Computed values

Task: estimate the HSE06 result for manganese tungsten oxide (MnWO₄) (space group P2/c, no. 13) (temperature: 300) (remark: without scattering by spins).
Answer: maximum directional lattice thermal conductivity κ_lat at T = 300 K (BTE with HSE06 force constants) 6.41 W/(m K), κL,avg (300 K, isotopically pure, BTE, HSE06) 4.40 W/(m K), a-axis lattice thermal conductivity at 300 K (BTE, HSE06) 4.12 W/(m K), phononic thermal conductivity κph parallel to the crystallographic b axis at 300 K from the BTE at the HSE06 level 2.67 W/(m K) and HSE06 κph(300 K) along the crystallographic c axis from the Peierls–Boltzmann equation 6.36 W/(m K)

Task: estimate the HSE06 result for In₆WO₁₂ (space group R3̄, no. 148) (temperature: 300).
Answer: maximum directional lattice thermal conductivity κ_lat at T = 300 K (BTE with HSE06 force constants) 3.46 W/(m K), κL,avg (300 K, isotopically pure, BTE, HSE06) 3.06 W/(m K), four-phonon scattering rate normalized to the total rate for heat-carrying phonons at 300 K (BTE at the HSE06 level) 7.4 %, phonon mean free path at 50% cumulative lattice thermal conductivity at 300 K (BTE, HSE06) 29.2 nm, a-axis lattice thermal conductivity at 300 K (BTE, HSE06) 2.85 W/(m K) and phononic thermal conductivity κph parallel to the crystallographic b axis at 300 K from the BTE at the HSE06 level 2.85 W/(m K)

Task: estimate the HSE06 result for In₂Te₂S (space group Cc, no. 9) (temperature: 300).
Answer: maximum directional lattice thermal conductivity κ_lat at T = 300 K (BTE with HSE06 force constants) 3.17 W/(m K), κL,avg (300 K, isotopically pure, BTE, HSE06) 2.41 W/(m K), four-phonon scattering rate normalized to the total rate for heat-carrying phonons at 300 K (BTE at the HSE06 level) 18.9 %, phonon mean free path at 50% cumulative lattice thermal conductivity at 300 K (BTE, HSE06) 71.0 nm, a-axis lattice thermal conductivity at 300 K (BTE, HSE06) 2.50 W/(m K) and phononic thermal conductivity κph parallel to the crystallographic b axis at 300 K from the BTE at the HSE06 level 1.99 W/(m K)

Q: What does HSE06 give for Cd₂OSe (space group I4̄2d, no. 122)?
A: The maximum directional lattice thermal conductivity κ_lat at T = 300 K (BTE with HSE06 force constants) is 4.32 W/(m K).

Task: estimate the HSE06 result for ZnPt₃O₆ (space group Cmmm, no. 65).
Answer: maximum directional lattice thermal conductivity κ_lat at T = 300 K (BTE with HSE06 force constants) 30.64 W/(m K)

Q: What does HSE06 give for Ga₂Al₄O₉ (space group C2/m, no. 12) (temperature: 300)?
A: The maximum directional lattice thermal conductivity κ_lat at T = 300 K (BTE with HSE06 force constants) is 21.37 W/(m K), the κL,avg (300 K, isotopically pure, BTE, HSE06) is 19.79 W/(m K), the four-phonon scattering rate normalized to the total rate for heat-carrying phonons at 300 K (BTE at the HSE06 level) is 2.6 %, the phonon mean free path at 50% cumulative lattice thermal conductivity at 300 K (BTE, HSE06) is 113.2 nm, the a-axis lattice thermal conductivity at 300 K (BTE, HSE06) is 17.08 W/(m K) and the phononic thermal conductivity κph parallel to the crystallographic b axis at 300 K from the BTE at the HSE06 level is 21.37 W/(m K).

Q: What does HSE06 give for CdSnF6 (space group R-3) (temperature: 300)?
A: The maximum directional lattice thermal conductivity κ_lat at T = 300 K (BTE with HSE06 force constants) is 1.47 W/(m K), the κL,avg (300 K, isotopically pure, BTE, HSE06) is 1.27 W/(m K), the four-phonon scattering rate normalized to the total rate for heat-carrying phonons at 300 K (BTE at the HSE06 level) is 42.6 %, the phonon mean free path at 50% cumulative lattice thermal conductivity at 300 K (BTE, HSE06) is 4.5 nm, the a-axis lattice thermal conductivity at 300 K (BTE, HSE06) is 1.17 W/(m K) and the phononic thermal conductivity κph parallel to the crystallographic b axis at 300 K from the BTE at the HSE06 level is 1.17 W/(m K).

Q: What does HSE06 give for KNaLiAs (space group P3̄m1, no. 164)?
A: The maximum directional lattice thermal conductivity κ_lat at T = 300 K (BTE with HSE06 force constants) is 1.85 W/(m K).